Simulation summary

| Formula | Space group | System | Theory | Remark | Net magnetic moment [μB per atom] |
|---|---|---|---|---|---|
| Hf13N12Te12 | P2/m | - | r2SCAN | - | 0.00 |
| Y-Ag-Ga compound Y4AgGa3 | P-1 | - | r2SCAN | the magnetic order is undecided | 0.12 |
| In-Bi compound InBi | Fm-3m | - | r2SCAN | - | 0.00 |
| CeAc2N3 (cerium actinium nitride) | Cmc2_1 | - | r2SCAN | - | 0.00 |
| K5Np3O12 (potassium neptunium oxide) | P-62m | - | r²SCAN+U | - | 0.00 |
| PdInF5 | C2221 | - | r2SCAN | - | 0.00 |
| Mn6Ge2P | P-62m | FM state | PBEsol | - | 1.03 |
| PtCr2Te6 | P-31m | - | r²SCAN+rVV10 | - | 0.00 |